First-principles data

Calculations on cubic Li3N (space group Pm-3m, no. 221) with DFT-PBEsol yield a formation energy from the elements of -0.4 eV atom⁻¹. In experiments on Li3N (P6/mmm), the formation enthalpy is -164.6 kJ/mol (298 K).

Calculations on orthorhombic InLaSe2 (space group Amm2, no. 38) with PET-OMAD-S (machine-learned potential) yield a mean atomic volume of 26 Å^3/atom.

With r²SCAN shifted to the HSE06 gap, we obtain for monoclinic Fe2SeS3 (space group Pm, no. 6) a n (E ∥ b, λ = 589 nm) of 3.99, a n (λ = 589 nm, E at 15° to c) of 4.24 and a n (λ = 589 nm, E at 14° to a) of 4.55.

Calculations on K3LiSi4 (space group Pnma) with DFT-r2SCAN yield a smallest silicon–silicon separation d_min of 2.36 Å, a NN Li–Si separation of 2.57 Å and a NN K–Si separation of 3.39 Å.

Calculations on the (11-20) surface of rhombohedral AlInPSb (space group R3m, no. 160) (film 8.4 angstroms in thickness) with DFT-HSE06 yield a calculated VBM–CBM gap of 1.5 eV.

With DFT-r2SCAN, we obtain for hexagonal Hf3Sc (space group P63/mmc, no. 194) a mean atomic volume of 23 Å^3/atom.

With r²SCAN+rVV10, we obtain for orthorhombic UCuFrS3 (space group Cmcm, no. 63) a mean Bader basin volume V_Bader of Fr of 40.2 Å^3, a mean Bader basin volume V_Bader of Cu of 13.5 Å^3, a mean Bader basin volume V_Bader of U of 19.4 Å^3 and a mean Bader basin volume V_Bader of S of 29.2 Å^3.

Calculations on orthorhombic MgGeN2 (space group Pna21) with r²SCAN+rVV10 yield a volumetric mass density of 4.44 g/cc, an energy above the convex hull of competing phases of -258 meV/atom and a cohesion energy of 4.66 eV atom⁻¹. In the lab, it shows a density of 4.41 g/cm³ (X-ray density, X-ray powder diffraction).

Calculations on holes in CuIn2AsTe2 (space group I-4m2) with HSE06 + SOC yield a Seebeck coefficient S at T = 600 K and doping concentration 1e+18 cm⁻³ of 481 uV/K, a Seebeck coefficient S at T = 600 K and doping concentration 1e+19 cm⁻³ of 329 uV/K, a Seebeck coefficient S at T = 600 K and doping concentration 1e+20 cm⁻³ of 160 uV/K and a Seebeck coefficient S at T = 600 K and doping concentration 1e+21 cm⁻³ of 56 uV/K.

Calculations on Na2Mg2(C2O4)3·2H2O (space group P21/c) with r²SCAN+rVV10 yield an elastic tensor component C44 of 9.8 GPa, an elastic tensor component C55 of 12.3 GPa, an elastic tensor component C66 of 20.4 GPa, an elastic tensor component C15 of 8.8 GPa, an elastic tensor component C25 of 7.1 GPa and an elastic tensor component C35 of 4.6 GPa.

With DFT-r2SCAN, we obtain for ScAg2In (space group Fm-3m) a Sc 3d PDOS at E_F (states/eV/Sc atom) of 0.90, an Ag 4d PDOS at E_F (states/eV/Ag atom) of 0.047, an In 5s PDOS at E_F (states/eV/In atom) of 0.020 and an In 5p PDOS at E_F (states/eV/In atom) of 0.29.

With DFT-r2SCAN, we obtain for orthorhombic Ga3RhBa4 (space group Pmm2, no. 25) a resistivity–mean free path product along the worst axis of 59.0 ×10⁻¹⁶ Ω m².

With MACE-MPA-0 (machine-learned potential), we obtain for trigonal Zn4Li5 (space group P-3m1, no. 164) a mean atomic volume of 15 Å^3/atom.

With DFT-r2SCAN, we obtain for the Ti2AlN/AlN (10-10) contact an interface energy of 0.14 J m⁻².

With DFT-r2SCAN, we obtain for orthorhombic NiYGe3 (space group Cmmm, no. 65) a temperature coefficient of resistivity at 300 K of 0.35 % per K, a ρ(77 K) of 5.1 uOhm cm, a 8 nm wire resistivity at 300 K along the best of three axes of 35 uOhm cm, a current-weighted average electron MFP ⟨ℓ⟩ at 300 K of 8.2 nm, a Drude scattering time τ at 300 K of 10 fs and an electronic thermal conductivity LσT at 300 K (Wiedemann–Franz) of 26 W m-1 K-1.

With DFT-r2SCAN, we obtain for monoclinic SnScCuSe3 (space group P21/m, no. 11) a bulk modulus divided by modulus of rigidity of 1.83, a speed of sound (longitudinal) of 3.60 km s⁻¹, a v_t of 2.02 km s⁻¹, an average sound speed v_avg of 2.25 km s⁻¹, a Debye temperature T_D of 237 K and a minimal lattice thermal conductivity (k_min) of 0.53 W m-1 K-1.

Calculations on triclinic H3OAsF6 (space group P-1, no. 2) with r²SCAN+rVV10 yield an elastic tensor component C44 of 15.0 GPa, an elastic tensor component C55 of 12.8 GPa, an elastic tensor component C66 of 20.6 GPa, an elastic tensor component C14 of -1.9 GPa, an elastic tensor component C15 of -2.2 GPa and an elastic tensor component C16 of 8.7 GPa.

Calculations on tetragonal YLi2AsO (space group P4/mmm, no. 123) with r²SCAN shifted to the HSE06 gap yield a static index of refraction (electronic only) of 3.72, an ε_inf of 13.9, a refractive index n (λ = 589 nm) of 2.69, a zero-frequency electronic birefringence Δn(0) of 1.740, a refractive-index anisotropy at 589 nm of 0.059 and an optical absorption edge at 1 μm⁻¹ (direct transitions only) of 0.47 eV.

Calculations on the Pt (111)/rock salt-structured VC (110) interface with r²SCAN+rVV10 yield an equilibrium interfacial distance d_0 of 1.80 Å.

Calculations on Sr2YMn3O8 (space group P4/mmm) with r²SCAN+U yield a mean Bader basin volume V_Bader of Sr of 16.2 Å^3, a mean Bader basin volume V_Bader of Y of 11.9 Å^3, a mean Bader basin volume V_Bader of Mn of 8.4 Å^3 and a mean Bader basin volume V_Bader of O of 12.7 Å^3.

With DFT-r2SCAN, we obtain for monoclinic GaAlIn2O6 (space group Cm, no. 8) (remark: doubtful) a hole effective mass m_h* harmonically averaged over directions of 1.585 m0.

Calculations on rhombohedral NbBaAs2 (space group R-3m, no. 166) with PET-OMAD-S (machine-learned potential) yield a formation energy from the elements of -0.7 eV atom⁻¹.

With PBEsol+DMFT, we obtain for RuP (space group Pnma) a largest lasting magnetic moment of any d shell in the paramagnetic regime of 0.150 Bohr magnetons, a highest instantaneous on-site magnetic moment of the d electrons of 1.452 Bohr magnetons and a quasi-particle mass in units of the bare band mass of 1.232.

Calculations on MnPd6Sn (space group P4/mmm) with DFT-r2SCAN yield a volume-specific absorption cross-section σ_abs/V of a small sphere in H₂O (400–700 nm) of 14 μm²/μm³ and a volume-specific absorption cross-section σ_abs/V of a small sphere in H₂O (700–1350 nm) of 4.9 μm²/μm³.